Simulation summary

compound; space group; system; functional; result
tetragonal Li2Ni4AlSi; P4/mmm; -; r2SCAN meta-GGA; resistivity at 300 K of a square wire 8 nm wide in r2SCAN 13.0 μΩ cm
rhombohedral NaGeP; R3m; -; r2SCAN meta-GGA; density 3.22 g/cm³
orthorhombic TiNbCu2; Pmmm; on the lattice of TiMoCu2; vdW-DF2; "density of states within about 0.2 eV of the Fermi level 0.973 states/eV per atom; mean Fermi velocity 3.822 10⁵ m/s"
rhombohedral CdZnS2; R3m; -; DFT (PBEsol); computed smallest direct gap 1.266 eV
tetragonal ScTiCu2; P4/mmm; -; DFT (PBE); bulk modulus 106 GPa
tetragonal AlB2N3; I-4m2; -1.6% biaxial strain in the (001) plane; DFT (PBEsol); "elastic constant C33 662.7 GPa; elastic constant C44 234.9 GPa; energy relative to the unstrained cell 7.501 meV/atom; mean in-plane stress, positive in tension -10.44 GPa; Poisson's ratio (Hill average) 0.223; longitudinal speed of sound in a polycrystal 13.33 km/s"
trigonal Na3MnGaO3F2; P3m1; -; r2SCAN+U, by a search for non-collinear orders; net moment with spins free to turn 0.00 μB per formula unit
tetragonal SrPt2Ga2; I4/mmm; -; r2SCAN meta-GGA; "density 10.21 g/cm³; energy above competing phases 35 meV/atom; cohesive energy 4.67 eV/atom; states at Fermi level 0.47 per eV per atom"